First-principles data

Formula	Symmetry	Theory	Remark	Magnetic moment [μB/formula unit]
trigonal ruthenium(III) iodide	P$\bar{3}$1m	LDA	-	0.00
tetragonal CoAu$_{8}$	I4/mmm	r2SCAN	-	0.00
orthorhombic chromium tantalate	Cmmm	PBEsol	other calculations of this phase find no net moment	3.0
monoclinic CeIrBe	C2/m	r2SCAN	-	0.00
Ti6Al2C	Fm-3m	PBEsol	-	1.86
tetragonal AgAl$_{3}$As$_{2}$Te$_{2}$	P$\bar{4}$m2	r2SCAN+rVV10	-	0.00
cubic MgIr	Pm$\bar{3}$m	r2SCAN	-	0.00
monoclinic BaV$_{8}$O$_{20}$	P2	r2SCAN+U	-	0.00
tetragonal K$_{2}$AgF$_{5}$	P4/mmm	r2SCAN	-	0.00
rhombohedral Mn$_{2}$Pb$_{3}$Se$_{2}$Te$_{3}$	R3m	r2SCAN+rVV10	not the ground state	10.0
MnVO4	Pmc21	r2SCAN-L	another spin order may be lower	4.00
MgAl2As2	R-3m	r2SCAN	-	0.00
monoclinic sodium manganese dioxide	P2/c	PBE+U	-	0.00
tetragonal potassium phosphate tribasic	I$\bar{4}$2m	r2SCAN	-	0.00
triclinic Na$_{2}$NiMn$_{4}$Cl$_{13}$	P$\bar{1}$	r2SCAN+U	the magnetic order is undecided	17.0
spinel zinc chromite	-	r2SCAN	-	0.00